Computed values

Ta2IrSe6 (space group C2/m)
functional: r²SCAN+rVV10
states at Fermi level with spin-orbit coupling: 0.17 per eV per atom

hexagonal neodymium platinum boride (NdPt2B) (space group P6222, no. 180), (10-10) surface, Pt-terminated, with Nd2B2 beneath
functional: r2SCAN meta-GGA
work function: 3.23 eV

rhombohedral La2Mg5Zn12 intermetallic (space group R-3m, no. 166)
functional: r2SCAN meta-GGA
mean Bader basin volume (La): 24.0 Å³
mean Bader basin volume (Mg): 6.8 Å³
mean Bader basin volume (Zn): 21.9 Å³

orthorhombic AuSn4(010) grown on cubic LaP(100)
functional: r²SCAN+rVV10
remark: this method failed a lab check: work of separation
work of separation: 0.96 J/m²

hexagonal Zr3RuRh2Ga3 intermetallic (space group P-62m, no. 189)
functional: r2SCAN meta-GGA
colour CIELAB (L*): 76
colour CIELAB (a*): -3
colour CIELAB (b*): -3
colour CIELAB (C*): 5

orthorhombic gadolinium gallium oxide (Gd3GaO6) (space group Cmc21, no. 36)
functional: HSE06 hybrid DFT
free path beyond which half of the heat is carried at 300 K by the Boltzmann equation in HSE06: 48.8 nm
share of the heat-carrying phonons' scattering that is by four-phonon collisions at 300 K by the Boltzmann equation in HSE06: 6.9 %

orthorhombic CaBr2(010) grown on cubic RbCaF3(100)
functional: r²SCAN+rVV10
work of separation: 0.45 J/m²
shortest distance across: 2.39 Å
interface dipole: 4.15 eV

C2/m SrBi2O4(100) on I-42d ZnSnAs2(110)
functional: r²SCAN+rVV10
work of separation: 0.72 J/m²
shortest distance across: 2.02 Å
interface dipole: -2.14 eV

trigonal tantalum tungsten nitride (TaW2N3) (space group P31m, no. 157)
functional: rev-vdW-DF2
density of states within about 0.4 eV of the Fermi level: 0.551 states/eV per atom

MgZrSb2O8 (space group Immm)
functional: r2SCAN meta-GGA
electronic permittivity by r2SCAN: 3.97

tetragonal NiPt6Cu intermetallic (space group P4/mmm, no. 123)
functional: r²SCAN+SOC
magnetic anisotropy constant: -0.20 MJ/m³
magnetic anisotropy energy: -0.14 meV per magnetic atom

orthorhombic ruthenium zinc phosphide (Ru4ZnP2) (space group Pnma, no. 62)
functional: r2SCAN meta-GGA
volume: 13.3 Å³/atom

monoclinic lithium bismuth rhodium oxide (Li4BiRhO6) (space group C2, no. 5)
functional: r2SCAN meta-GGA
mean on site force constant (Li): 43 N/m
mean on site force constant (Bi): 436 N/m
mean on site force constant (Rh): 573 N/m
mean on site force constant (O): 171 N/m

Ba2PdCu3Ge4 (space group P-4m2)
functional: r2SCAN meta-GGA
absorption of a small sphere in water (400 to 700 nm): 26 μm²/μm³
absorption of a small sphere in water (700 to 1350 nm): 5.7 μm²/μm³

monoclinic sodium plutonium iodide (NaPuI4) (space group C2/m, no. 12)
functional: r²SCAN+rVV10
cohesive energy: 3.19 eV/atom
density: 5.25 g/cm³
formation energy with spin-orbit coupling: -1.383 eV/atom

orthorhombic Si5Ge4Sn (space group Imm2, no. 44)
functional: DFT-LDA
remark: doubtful: the gap is so narrow that the bands may be crossed or inverted
calculated smallest direct gap: 0.043 eV